Task: estimate the r2SCAN+U result for monoclinic Pb₂Cu(PO₄)₂ (space group C2/m).
Answer: maximum spin moment within an atomic sphere 0.72 μ_B

Q: What does r2SCAN give for rhombohedral Zr₂CoAl₃ (space group R3̄m)?
A: The maximum spin moment within an atomic sphere is 1.52 μ_B.